Formula, Symmetry, Case, Theory, Result
Na3Tl3CaBr8, R-3m, -, HSE06, calculated band gap 3.57 eV
Cu5GeNiSc2, "Cm, monoclinic", -, SevenNet-0 (machine-learned potential), shear modulus (Hill average) 27.76 GPa; Young's modulus (Hill average) 76.80 GPa; highest zone-centre vibration of the computed cell 314.1 cm⁻¹; energy of mixing from Sc2Ni6Ge and Sc2Cu6Ge in the C2/m structure -11.75 meV/atom; Poisson's ratio (Hill average) 0.383; longitudinal speed of sound in a polycrystal 4.604 km/s
CoIr2Mn, "P4/mmm, tetragonal", -, r2SCAN, net magnetic moment 0.49 μB per atom
B2H8Mn, "P-4n2, tetragonal", -, r2SCAN, bulk modulus 31 GPa
GeTh2, "I4/mcm, tetragonal", "(101) slab, Th termination above Ge", r2SCAN, tensile surface stress averaged over directions 1.8 N/m
Pt3Sn5Y2, "Ibam, orthorhombic", -, r2SCAN, calculated band gap with spin-orbit coupling 0.00 eV
V2MoMn3B4, Amm2, -, r2SCAN + spin-orbit coupling, spin magnetisation 0.72 T
Ca16GaMg12, "Cm, monoclinic", -, r2SCAN, nearest neighbours (Mg–Mg) 3.06 Å; nearest neighbours (Mg–Ga) 3.12 Å; nearest neighbours (Ca–Ga) 3.20 Å; nearest neighbours (Ca–Mg) 3.40 Å; nearest neighbours (Ca–Ca) 3.45 Å